Computed values

RbNiO$_{6}$I (P312, No. 149), at 4.5 GPa
functional: HSE06+BSE
excitation energy of the lowest-lying bright excitonic state: 2.791 eV
strong-absorption onset (α = 10 μm⁻¹): 2.641 eV

Ti4O7 (C2/m)
functional: r2SCAN+U
distance between the nearest titanium and oxygen atoms: 1.79 Å

Ba$_{2}$CuZrTe$_{5}$ (Cmc2$_{1}$, No. 36)
functional: r2SCAN+rVV10
principal component of the electric field gradient at the copper site: 0.67 ×10²¹ V/m²
copper electric field gradient (EFG) asymmetry parameter: 0.76
absolute value of the nuclear quadrupole coupling constant of copper: 3.58 MHz
highest zero-field quadrupole resonance frequency of the Cu nuclei: 1.96 MHz
principal component of the electric field gradient at the zirconium site: -5.23 ×10²¹ V/m²
zirconium electric field gradient (EFG) asymmetry parameter: 0.07

monoclinic Ga$_{2}$O$_{3}$, defect pair of S incorporated on the O sublattice and a Ga self-interstitial
functional: PBE0
remark: S_O–Ga_i(+3) may not be converged
(+3/+1) thermodynamic transition level above the valence band edge: 4.02 eV

Ba$_{2}$SiSe$_{4}$ (P2$_{1}$/m, No. 11)
functional: r2SCAN+rVV10 and r2SCAN
α$_{h}$: 3.15
E$_{b}$ (hole polaron): 59 meV
mean polar LO phonon energy: 17 meV

BaAg$_{4}$Zn$_{2}$ (I4/mmm, No. 139)
functional: r²SCAN
B$_{0}$: 65 GPa

Ni$_{5}$In (Cmmm, No. 65)
functional: r²SCAN
volume: 11.9 Å³ per atom

Y$_{3}$AsTe$_{2}$ (P-3m1, No. 164)
functional: MACE-MPA-0 (machine-learned potential)
elastic stiffness coefficient c$_{44}$: 50.49 GPa
largest normal-mode wavenumber at the simulation cell's Brillouin-zone center: 182.0 1/cm
ν$_{H}$: 0.278
longitudinal sound speed in the polycrystalline material: 4.266 km s⁻¹
v$_{t}$ (polycrystal): 2.367 km s⁻¹
Debye temperature (elastic): 259.3 K

BaCu$_{2}$Al (10-10) surface (R-3m, No. 166), 3.7 Å film
functional: LDA
electronic DOS in a window of about ±0.2 eV centered on the Fermi energy: 0.608 states/eV per atom

CsLiCd2Cl6 (C2/c)
functional: r2SCAN+rVV10
distance between the nearest lithium and chlorine atoms: 2.32 Å
distance between the nearest cadmium and chlorine atoms: 2.45 Å
distance between the nearest cesium and chlorine atoms: 3.39 Å

ScNiRuSi$_{2}$ (I-4m2, No. 119)
functional: r²SCAN
imaginary part of the dielectric constant due to interband transitions at 3 eV: 11
imaginary part of the dielectric constant due to interband transitions at 5 eV: 8.2

Ba$_{3}$In$_{2}$O$_{5}$F$_{2}$ (I4/mmm, No. 139)
functional: r²SCAN
B$_{0}$: 98 GPa